According to HSE06 with spin–orbit coupling, positive charge carriers (holes) in Ti2La2O5Se2 (#12) has a max. power factor/τ (T = 300 K) of 4.5 ×10¹⁰ W/(m K² s), a max. power factor/τ (T = 600 K) of 8.0 ×10¹⁰ W/(m K² s) and a max. power factor/τ (T = 900 K) of 14 ×10¹⁰ W/(m K² s).
At the HSE06 with spin–orbit coupling level, conduction electrons in Zr2YLaO7 (#74) shows a max. power factor/τ (T = 300 K) of 3.4 ×10¹⁰ W/(m K² s), a max. power factor/τ (T = 600 K) of 8.7 ×10¹⁰ W/(m K² s) and a max. power factor/τ (T = 900 K) of 14 ×10¹⁰ W/(m K² s).
According to HSE06 with spin–orbit coupling, holes in CaH2P2O7 (C2/c) (remark: The holes are so heavy that they may hop rather than move in bands, which the calculation assumes) has a max. power factor/τ (T = 300 K) of 14 ×10¹⁰ W/(m K² s), a max. power factor/τ (T = 600 K) of 18 ×10¹⁰ W/(m K² s) and a max. power factor/τ (T = 900 K) of 17 ×10¹⁰ W/(m K² s).
According to HSE06 with spin–orbit coupling, electrons in Cu2CdSiSe2S2 (C2) has a (S²σ/τ)_max at T = 900 K subject to abs(S) ≥ 100 μV/K of 8.5 ×10¹⁰ W/(m K² s).